{"compound": "Y2GaTe", "space_group": "R-3m", "method": "optB88-vdW", "unit cell volume (hexagonal axes) [Å³]": 331.5, "number of formula units Z": 3}
{"compound": "Ca2EuCu2O4Cl2", "space_group": "I4/mmm", "method": "r2SCAN+U", "unit cell volume [Å³]": 326.0, "number of formula units Z": 2, "volume per atom [Å³]": 14.82}
{"compound": "CuAlTeSe", "space_group": "Cc", "method": "HSE06 hybrid DFT", "unit cell volume (16 atoms) [Å³]": 394.7, "volume per atom [Å³]": 24.67}
{"compound": "Lu6AlGaN2", "space_group": "Fm-3m", "method": "PET-OMat-S (machine-learned potential)", "unit cell volume [Å³]": 789.1, "number of formula units Z": 4}
{"compound": "AlFe2Co3", "space_group": "P-3m1", "method": "MACE-MPA-0 (machine-learned potential)", "unit cell volume [Å³]": 70.13, "number of atoms in the cell": 6}
{"compound": "LiTlBaMg(PO4)2(SO4)", "space_group": "P-3", "method": "r2SCAN+rVV10", "unit cell volume [Å³]": 462.5, "number of atoms in the cell": 38}
{"compound": "MgZnTe2", "space_group": "Pmc2_1", "method": "DFT (PBEsol)", "unit cell volume [Å³]": 244.8, "number of formula units Z": 2, "volume per atom [Å³]": 30.61}
{"compound": "Cd2LaRh", "space_group": "Cmcm", "method": "r2SCAN meta-GGA", "unit cell volume (16 atoms) [Å³]": 363.9, "volume per atom [Å³]": 22.74}
{"compound": "CuAu-ordered InGaSb2", "space_group": "P-4m2", "method": "SevenNet-l3i5 (machine-learned potential)", "unit cell volume [Å³]": 132.4, "number of formula units Z": 1}
{"compound": "trirutile-type lithium hexafluorotitanate", "method": "PET-MAD-S 1.6 (machine-learned potential)", "unit cell volume [Å³]": 189.4, "number of atoms in the cell": 18}
{"compound": "Ba4As2O", "space_group": "I4mm", "method": "DFT (PBEsol)", "unit cell volume (Z = 2) [Å³]": 444.7}
{"compound": "NaScTe2", "space_group": "R-3m", "method": "r2SCAN+rVV10", "unit cell volume (hexagonal axes, Z = 3) [Å³]": 341.3}
{"compound": "hafnium oxide", "space_group": "P4_2/nmc", "method": "DFT (PBEsol)", "unit cell volume [Å³]": 65.54, "number of atoms in the cell": 6}
{"compound": "WO(PO4)F", "space_group": "Cmcm", "method": "HSE06+D3", "unit cell volume [Å³]": 506.9, "number of atoms in the cell": 32, "volume per atom [Å³]": 15.84}
{"compound": "Ti2WB2", "space_group": "P4/mbm", "method": "PET-OMat-S (machine-learned potential)", "unit cell volume [Å³]": 116.1, "number of atoms in the cell": 10}
{"compound": "Ca3GeS2", "space_group": "Cmcm", "method": "r2SCAN meta-GGA", "unit cell volume (Z = 4) [Å³]": 568.8}
{"compound": "AlAsSiS", "space_group": "P3m1", "method": "PBEsol+D3(BJ)", "unit cell volume [Å³]": 84.59, "number of formula units Z": 1}
{"compound": "Sr2MgAg3Sb4", "space_group": "P-4m2", "method": "r2SCAN+rVV10", "unit cell volume (Z = 1) [Å³]": 263.9}
{"compound": "Co6PtGe4", "space_group": "P3m1", "method": "r2SCAN meta-GGA", "remark": "doubtful", "unit cell volume (11 atoms) [Å³]": 145.3}
{"compound": "Ti2W10Al3Cu", "space_group": "Fmm2", "method": "DFT (PBEsol)", "unit cell volume [Å³]": 965.3, "number of formula units Z": 4}
{"compound": "chromium disilicide", "space_group": "Fddd", "method": "r2SCAN meta-GGA", "unit cell volume [Å³]": 277.8, "number of atoms in the cell": 24}
{"compound": "BaPb3S4", "space_group": "Cmmm", "method": "r2SCAN meta-GGA", "unit cell volume [Å³]": 451.9, "number of atoms in the cell": 16}
{"compound": "TiTa2Mo", "space_group": "Fm-3m", "method": "DFT (PBEsol)", "unit cell volume (Z = 4) [Å³]": 265.1, "volume per atom [Å³]": 16.57}
{"compound": "zincblende zinc telluride", "method": "PW91", "unit cell volume (8 atoms) [Å³]": 236.0}
{"compound": "Lu2Pd2Si", "space_group": "Immm", "method": "r2SCAN+SOC", "unit cell volume [Å³]": 190.3, "number of formula units Z": 2, "volume per atom [Å³]": 19.03}
{"compound": "HfTiCN", "space_group": "P3m1", "method": "PW91", "unit cell volume [Å³]": 44.82, "number of formula units Z": 1}
{"compound": "SrCo2Ga2", "space_group": "I4/mmm", "method": "HSE06 hybrid DFT", "unit cell volume [Å³]": 179.9, "number of atoms in the cell": 10}
{"compound": "Ti3Cu2Zn3", "space_group": "Immm", "method": "r2SCAN meta-GGA", "unit cell volume (Z = 2) [Å³]": 229.0}
{"compound": "Zr3CN", "space_group": "R-3", "method": "PET-MAD-S 1.6 (machine-learned potential)", "unit cell volume (hexagonal axes) [Å³]": 448.2, "number of atoms in the cell": 30}
{"compound": "NaMg2Sn2", "space_group": "P-3m1", "method": "r2SCAN meta-GGA", "unit cell volume (Z = 1) [Å³]": 135.6}
{"compound": "TiHgInB", "space_group": "P-3m1", "method": "r2SCAN meta-GGA", "unit cell volume [Å³]": 141.0, "number of formula units Z": 2}
{"compound": "Tl2BiAs", "space_group": "I-42d", "method": "r2SCAN+rVV10", "unit cell volume [Å³]": 558.1, "number of formula units Z": 4}